Calculated properties

HfNbN2 [P-3m1, trigonal], 2:2 superlattice
functional: rVV10
volume per atom: 11.6 Å^3/atom